According to r2SCAN+rVV10, trigonal SrCa$_{2}$Sb$_{2}$ [P$\bar{3}$m1] (at 600 K) has an a-axis lattice thermal conductivity of a single 100 nm grain of 1.1 W/(m·K), a grain-interior phonon thermal conductivity parallel to b at 100 nm grain size of 1.1 W/(m·K) and a lattice thermal conductivity along the c axis within a single 100 nm grain of 1.3 W/(m·K).